Crystal, Space group, Theory, Result
TiSn2Pt2Se10, "P3m1, trigonal", rev-vdW-DF2, cell volume 346.5 Å³; number of atoms in the cell 15
BaPtGa, "Pnma, orthorhombic", DFT-PBE, cell volume (12 atoms) 320.8 Å³; volume per atom 26.73 Å³
AlGeTe, "R-3m, rhombohedral", r2SCAN+D4, "cell volume (hexagonal axes, 18 atoms) 509.2 Å³"
CsNa2BO3, Pmmn, DFT-r2SCAN, cell volume 201.0 Å³; number of atoms in the cell 14
In2Al2AsSb3, "Pmm2, orthorhombic", DFT-PBE, cell volume 250.8 Å³; number of formula units Z 1; volume per atom 31.35 Å³
PtGe3, Cmce, DFT-r2SCAN, cell volume 559.4 Å³; number of atoms in the cell 32
V4Rh5, "I4/mmm, tetragonal", DFT-PBEsol, cell volume (18 atoms) 240.0 Å³; volume per atom 13.33 Å³
Sc3VO4Br4, "Fmm2, orthorhombic", vdW-DF2, cell volume (Z = 4) 1017 Å³; volume per atom 21.18 Å³